Computed values

Crystal	Space group	Method	Remark	Result
α-strontium disilicide	-	GGA-PBEsol	-	unit-cell volume (Z = 4) 272.8 Å³
In4AlSb5	I-4m2, No. 119	PET-OMAD-S (machine-learned potential)	-	volume of the unit cell (20 atoms) 668.4 Å³; volume per atom 33.42 Å³
Cu2SSe	P-6m2, No. 187	r2SCAN+rVV10	-	unit cell volume 62.32 Å³; number of formula units Z 1
MgHgSi2As4	I-4, No. 82	r2SCAN+D3(BJ)	-	unit cell volume 372.8 Å³; number of atoms in the cell 16
InGa5P6	R3, No. 146	SCAN	-	cell volume (hexagonal axes, Z = 3) 765.7 Å³
V3Ge2Sn	Imm2, No. 44	GGA-PBEsol	doubtful: it relaxed to a cell whose proportions differ from the given one's by over 8%	cell volume V (Z = 2) 210.9 Å³
TiTa2Co2Si3	Cmcm, No. 63	GGA-PBE	-	unit-cell volume 441.9 Å³; number of atoms in the cell 32
CdSnSe2	Pnma, No. 62	r²SCAN	-	unit cell volume (16 atoms) 459.4 Å³; volume per atom 28.71 Å³